First-principles data

Within MEAM (force field), MnFe₂Co₉ (P4/mmm) is found to have an elastic tensor component C44 of 125.6 GPa and a Hill-averaged Poisson ratio of 0.335.
Within HSE06, sodium hexafluorotantalate (R-3m) is found to have a crystal density of 3.913 g/cc, a nearest-neighbor distance averaged over all atoms of 2.055 angstrom, a lattice parameter a of 5.501 angstrom, a lattice constant c of 15.44 angstrom and a Na-site bond length averaged over the 12 nearest neighbours of 3.112 angstrom.
Within r2SCAN + SOC, Bi₂MgPdO₆ (P2₁/c) is found to have a valence-band spin-splitting energy of 0.00 meV, a VB spin-splitting coefficient α of 0.00 eV Å, a spin splitting of the conduction band of 0.00 meV and a linear spin-splitting coefficient of the conduction band of 0.00 eV Å.
Within r2SCAN+D4, K₃SeO₄H (P-43m) is found to have a lowest optical-branch frequency at the BZ center (negative for an imaginary mode) of 60.20 cm-1, an average electronic part of the relative permittivity of 2.410, a long-wavelength index of refraction (isotropic average) of 1.552 and a birefringence Δn (ne − no) of 0.000.